DFT results

Calculations on ZrRuTe in F-43m (+2.4% uniaxial strain along [111], other dimensions held) with PET-OMat-S (machine-learned potential) yield a min. optical phonon freq. at Γ (imag. as negative) of 160.6 cm^-1. Calculations on trigonal lithium iridium silver hydride (Li2IrAgH6) in P-3m1 with DFT-HSE06 yield a calculated smallest direct gap of 3.77 eV, a calculated band gap with SOC of 2.85 eV and a calculated min. direct gap (incl. SOC) of 3.79 eV. Calculations on tetragonal Y-Ru-Ir compound Y4RuIr3 in P4/mmm with DFT-r2SCAN yield an interband contribution to ε2 at 0.5 eV of 107, an interband contribution to ε2 at 0.75 eV of 66, an interband contribution to ε2 at 1 eV of 37, an interband contribution to ε2 at 1.25 eV of 23, an interband contribution to ε2 at 1.5 eV of 14 and an interband contribution to ε2 at 2 eV of 9.2. Calculations on tetragonal Y-Ir-Zn-Ga compound Y2Ir3ZnGa4 in P-4m2 with DFT-r2SCAN yield an avg. Bader vol. (Y) of 15.3 Å³, an avg. Bader vol. (Ir) of 25.1 Å³, an avg. Bader vol. (Zn) of 14.3 Å³ and an avg. Bader vol. (Ga) of 14.6 Å³. With PET-OMat-S (machine-learned potential), we obtain for monoclinic ordered Ge0.25Si0.75 in P2/m (-0.5% isotropic strain within the (010) plane) a min. optical phonon freq. at Γ (imag. as negative) of 76.57 cm^-1. With DFT-r2SCAN, we obtain for La3ZnGe3 in Imm2 a magnetic moment of 0.0 μB per atom. Calculations on monoclinic Ba-Zn-In compound Ba3Zn4In2 in C2/m with DFT-r2SCAN yield an avg. Bader vol. (Ba) of 30.2 Å³, an avg. Bader vol. (Zn) of 27.8 Å³ and an avg. Bader vol. (In) of 33.3 Å³. Calculations on a-Cu–Zr (59 at.% Cu and 41 at.% Zr) with DFT-r2SCAN (remark: a learned potential made the glass) yield a ρKG(300 K) of 173 μΩ·cm. With DFT-r2SCAN, we obtain for trigonal Ti-Ni-Zn compound TiNi3Zn2 in P-3m1 an electric field gradient (EFG) Vzz at titanium nuclei of 0.12 ×10²¹ V/m², an asymmetry parameter η of the Ti EFG tensor of 0.00, a modulus of the titanium nuclear quadrupole coupling e²Qq/h of 0.737 MHz and a highest Ti NQR frequency of 0.158 MHz. Calculations on O1-NiO2 with r2SCAN+U + SOC (remark: The undoped crystal's own electrons and holes change the coefficient by 10 μV/K or more up to 10¹⁸ per cm³ at 900 K, and the second set's often at heavier doping and lower temperature too. Those values hang on the gap, and on giving electrons and holes the same relaxation time. HSE06 gives these bands a gap of 2.48 eV) yield a σa/τ (undoped, 900 K) of 0.0043 ×10¹⁸ per Ω m s and a σc/τ (undoped, 900 K) of 0.0028 ×10¹⁸ per Ω m s. With DFT-r2SCAN, we obtain for tetragonal Fe-Ni-Ga compound Fe3Ni4Ga in I4/mmm a μ_Ni of 0.69 μ_B and a μ_Ga of -0.05 μ_B. Calculations on a film of Ia-3d Y3Al5O12(110) on Pnma LaYO3(100) with r2SCAN+rVV10 yield a shortest nearest-neighbour distance across the interface of 1.75 Å.